{"formula": "Y10Ge3As3", "sg": "P-62m", "xc": "r²SCAN", "mean imaginary part of the interband dielectric function from 800 to 2500 nm": 18}
{"formula": "YPd2Ga", "sg": "Pnma", "xc": "r²SCAN", "B_0 [GPa]": 119}
{"formula": "PtIn2(111)/Pb(111) stack", "xc": "r2SCAN+rVV10", "ideal work of separation (W_sep) [J/m^2]": 1.24, "shortest film–substrate distance [Å]": 3.00, "Φ(PtIn2) − Φ(Pb) [eV]": 0.51}
{"formula": "RhPtAl", "sg": "I4mm", "xc": "r²SCAN", "calculated energy gap [eV]": 0.00}
{"formula": "YPd3Ge2", "sg": "P63/mmc", "xc": "r²SCAN", "absorption cross section per unit volume of a small sphere in water from 400 to 700 nm [μm²/μm³]": 26, "absorption cross section per unit volume of a small sphere in water from 700 to 1350 nm [μm²/μm³]": 4.4}
{"formula": "Rb4KCd3F12", "sg": "Im-3m", "xc": "r²SCAN", "shortest Cd–F bond length [Å]": 2.07, "shortest K–F bond length [Å]": 2.42, "shortest Rb–F bond length [Å]": 3.17}
{"formula": "monolayer MoTe2 on 1T-TaSe2", "xc": "r2SCAN+rVV10", "rigid work of separation [J/m^2]": 0.352, "interlayer spacing at the contact [Å]": 3.384, "WF of the contact [eV]": 4.836}
{"formula": "LaOF(001)/SrTiN2(001) stack", "xc": "r2SCAN+rVV10", "ideal work of separation (W_sep) [J/m^2]": 1.42, "shortest film–substrate distance [Å]": 2.30, "interface dipole Δ [eV]": 1.82}
{"formula": "Mg2AuGa8", "sg": "P4/mmm", "xc": "r²SCAN", "CIELAB lightness L*": 93, "a*": 0.00, "b* (CIELAB color)": -1, "CIE 1976 a,b chroma": 1}
{"formula": "K2AgVSe4", "sg": "Fddd", "xc": "HSE06", "calculated energy gap [eV]": 1.92}
{"formula": "HfRh2Pt", "sg": "P4/mmm", "case": "on the lattice of HfRh2Ni", "xc": "MACE-MPA-0 (machine-learned potential)", "remark": "without LO-TO splitting", "top zone-centre optical mode [cm^-1]": 221}
{"formula": "CrGeO3(OH)", "sg": "P21", "xc": "r²SCAN", "magnetic moment [μB per atom]": 0.00}
{"formula": "FeNbMoO6", "sg": "P42nm", "xc": "HSE06", "electronic dielectric constant": 6.35, "RI": 2.52, "Δn": 0.003, "R (below E_g)": 0.187, "electronic part of the polarisability (α_el) [Å³ per formula unit]": 15.7}
{"formula": "CaMn3O(PO4)3", "sg": "P21/m", "xc": "r2SCAN+U", "main component V_zz of the EFG tensor at Ca [×10²¹ V/m²]": -3.44, "electric field gradient asymmetry η at the calcium nucleus": 0.51, "absolute value of eQV_zz/h at the calcium nucleus [MHz]": 3.39, "position of the highest-frequency peak in the calcium NQR spectrum [MHz]": 0.707}
{"formula": "Tl3ZrBr6", "sg": "P21/c", "xc": "r2SCAN+rVV10", "onset of opposite-spin states below the top of the valence band [eV]": 2.58, "conduction band edge splitting ΔE_c between spin channels [eV]": 0.24}
{"formula": "TiNiSi", "sg": "F-43m", "xc": "r2SCAN + SOC", "band gap E_g including spin-orbit coupling (r2SCAN) [eV]": 0.89}